Computed values

HSE run on In₂Ga₃P₂As₃ (Imm2, orthorhombic), under biaxial strain of +1% in the (001) plane finished: calculated minimum direct band gap = 1.051 eV, E(ε) − E(0) = 1.648 meV atom⁻¹, average of the two in-plane principal stresses (tension taken as positive) = 1.087 GPa
r²SCAN run on Pd₅Al₃ (Pbam, orthorhombic) finished: resistivity × MFP, worst axis = 20.7 ×10⁻¹⁶ Ω m²
revPBE run on CaZn₂P₂ (P3̄m1, trigonal) finished: heat of formation = -0.70 eV atom⁻¹
r²SCAN+rVV10 with HSE06 band edges run on Ca₄Bi₂O(001) contacted by cubic TaN(100) (remark: this method failed a lab check: a barrier's change between two metals on one substrate) finished: n-type barrier height = 0.489 eV, p-type barrier height = 0.434 eV
r²SCAN+U run on BaLa₃Ti₄O₁₂ (P1, triclinic) finished: Ba phonon band center = 121 cm^-1, La phonon band center = 117 cm^-1, Ti phonon band center = 305 cm^-1, O phonon band center = 379 cm^-1
LDA run on LaSc₂S₃ (P3̄m1, trigonal) finished: calculated VBM–CBM gap = 0.00 eV
r²SCAN run on La₃AgZn₂(103) slab (P4/mmm, tetragonal), outermost layer La₃AgZn₂, subsurface La₃AgZn₂ finished: displacement of surface lanthanum atoms away from the middle of the slab = -0.05 Å, displacement of surface zinc atoms away from the middle of the slab = -0.12 Å, displacement of surface silver atoms away from the middle of the slab = -0.20 Å
r²SCAN with HSE06 band edges run on kappa-aluminum(III) oxide, Be on the Al site (Be_{Al}), 4a position (0.18, 0.35, 0.2), optimal growth conditions for forming this defect (remark: further charges may be stable) finished: formation energy in the 0 charge state with the Fermi level at the valence band maximum = 1.73 eV, formation energy in the -1 charge state with the Fermi level at the valence band maximum = 3.36 eV
HSE12 run on Y2PtNi (P4/mmm) (remark: without LO-TO splitting) finished: top zone-centre optical mode = 200 cm^-1
r²SCAN+rVV10 run on AgMg(110)/TiB(101) (FeB structure) stack finished: ideal work of separation (W_sep) = 2.79 J m⁻², work of adhesion (limited to the metal's work of cohesion) = 2.18 J m⁻², Young contact angle θY = 0 °, equilibrium interface separation deq = 1.65 Å
r²SCAN+rVV10 run on La₆Ge₂Te₃S (C2/m, monoclinic) finished: per-atom electron population of the occupied S(3p) states = 4.6, occupied S 3p band center relative to the Fermi level = -4.44 eV
r²SCAN run on LaMg12 (I4/mmm), (310) surface finished: specific surface energy = 0.87 J m⁻²
r²SCAN+rVV10 run on Rb₃U₂ZrSe₆ (C2/m, monoclinic) finished: calculated band gap including spin-orbit coupling = 0.00 eV
r²SCAN run on BaPd4Au8 (I4/mmm) finished: modulus of the palladium nuclear quadrupole coupling e²Qq/h = 87.1 MHz, highest NQR transition frequency for Pd = 24.2 MHz
GGA-PBEsol run on Co₄PtNi (P6/mmm, hexagonal), neutral Pt vacancy (V_{Pt}), supercell of 36 atoms (remark: doubtful) finished: total magnetic moment per cell = 47.77 μ_B
r²SCAN run on Ag₃Au₃Zn₁₀ (P6̄2m, hexagonal) finished: reflectivity (450 nm) = 77 %, reflectivity (550 nm) = 79 %, reflectivity (633 nm) = 81 %, reflectivity (650 nm) = 81 %